Computed values

Calculations on ThMn2Co3 (space group P6/mmm) with OFR2 yield a volume per atom of 14 A^3/atom.
With WC, we obtain for K2Al2Se3S (space group P1) a volume per atom of 33 A^3/atom.
Calculations on MgAl2Ge2O8 (space group P-1) with r2SCAN+rVV10 yield a volume per atom of 13 A^3/atom.
With r²SCAN, we obtain for MgIr2Sn (space group P4/mmm) a volume per atom of 16 A^3/atom.
Calculations on Ga2NSb (space group Pmc2_1) (at 6 GPa) with HSEsol+SOC yield a volume per atom of 17 A^3/atom.
With r2SCAN+rVV10, we obtain for TlNbSe3 (space group Pnma) a volume per atom of 26 A^3/atom.
With r2SCAN+U, we obtain for Na5UO5 (space group C2/m) a volume per atom of 14 A^3/atom.
With r²SCAN, we obtain for LaCo2In9 (space group P6/mmm) a volume per atom of 23 A^3/atom.
Calculations on Fe3Au8 (space group C2/m) (no spin) with r2SCAN+rVV10 yield a volume per atom of 16 A^3/atom.
Calculations on Ca2BiI (space group R-3m) with GGA-PBEsol yield a volume per atom of 34 A^3/atom.
With SG4, we obtain for ScAu4 (space group I4/m) a volume per atom of 17 A^3/atom.
Calculations on brownmillerite-type Ca2Al2O5 with MS-B86bl yield a volume per atom of 12 A^3/atom.